Computed values

We ran HSE06+SOC on Ag2In2Te3Se (space group C2) and found that its Seebeck coefficient α at 600 K without doping is -469 uV/K and its Seebeck coefficient α at 900 K without doping is -311 uV/K.
When trigonal HfS$_2$(0001) on top of tetragonal Ba$_4$Sb$_2$O(001) is calculated with r2SCAN+rVV10 with HSE06 band edges, the valence-band edge of HfS$_2$ above that of Ba$_4$Sb$_2$O is -1.85 eV and the conduction-band edge of HfS$_2$ above that of Ba$_4$Sb$_2$O is -0.96 eV.
We ran r2SCAN+U on CuRuTaO6 (space group Pc) and found that its closest Ru–O contact distance is 1.90 Å, its closest Ta–O contact distance is 1.92 Å and its closest Cu–O contact distance is 1.97 Å.
We ran r2SCAN with HSE06 band edges on a zirconium vacancy (VZr) in triclinic ordered Hf$_{0.875}$Zr$_{0.125}$O$_2$ (space group P1) and found that its photoluminescence linewidth at 300 K for recombination of a conduction-band electron with the defect in charge state -3 is 0.78 eV.
We ran r2SCAN on AgGa3Sn (space group P21/m) and found that its ε″ (interband, 3 eV) is 10 and its ε″ (interband, 5 eV) is 4.4.
When Ag$_2$MgCrF$_7$ weberite is calculated with r2SCAN+U (remark: has imaginary modes), the most negative phonon frequency is -16 1/cm, the ω$_{max}$ is 626 1/cm and the ω$_{LO}$,max at Γ is 621 1/cm.
We ran PET-OMat-S (machine-learned potential) on orthorhombic Ge$_5$Si$_4$C (space group Imm2) (at p = 10 GPa) and found that its volume is 17.8 Å^3/atom.
We ran PBEsol on tetragonal CaRuO$_4$ (space group I4$_1$/a) (biaxially strained by -1% in the (001) plane) and found that its lowest ω$_{opt}$(Γ) (< 0 if imaginary) is 14.32 1/cm.
We ran r2SCAN+rVV10 on rhombohedral Cs$_4$SrH$_6$ (space group R-3c) and found that its energy separation ΔE to the next valence band is 0.05 eV.
When rhombohedral ordered Sc$_{0.25}$In$_{0.5}$Al$_{0.25}$N (space group R-3m) (at p = 4 GPa) is calculated with PET-OMAD-S (machine-learned potential), the lowest ω$_{opt}$(Γ) (< 0 if imaginary) is 101.1 1/cm, the lattice thermal conductivity at 300 K, averaged over x, y and z is 9.053 W/m-K, the 300 K lattice thermal conductivity (LTC) transverse to the c axis is 9.841 W/m-K, the lattice thermal conductivity parallel to c (300 K) is 7.475 W/m-K and the directionally averaged lattice thermal conductivity at 300 K without isotope scattering is 9.060 W/m-K.
When the (111) face of cubic ordered W$_{0.5}$Mo$_{0.5}$ (space group Fd-3m) (3.6 Å thick layer) is calculated with PBEsol, the electron work function is 4.27 eV.
We ran r2SCAN on tetragonal FeRh$_4$Al$_5$ (space group P4/mmm) and found that its PDOS(E$_F$) of iron 3d orbitals per eV per atom of Fe is 0.77, its PDOS(E$_F$) of rhodium 4d orbitals per eV per atom of Rh is 0.22 and its PDOS(E$_F$) of aluminum 3p orbitals per eV per atom of Al is 0.085.